## Li<sub>2</sub>B<sub>2</sub>C [Cm]
r²SCAN+rVV10 results
unit cell volume: 279.6 Å³
number of atoms in the cell: 30

## LuSBr [Pmmn]
DFT-r2SCAN results
unit cell volume (Z = 2): 176.1 Å³

## RbInO<sub>2</sub> [R-3m]
DFT-r2SCAN results
volume of the conventional unit cell (hexagonal axes, Z = 3): 186.1 Å³
volume per atom: 15.51 Å³

## MgMo4O8 [C2]
r²SCAN+U results
unit cell volume (Z = 2): 339.6 Å³
volume per atom: 13.06 Å³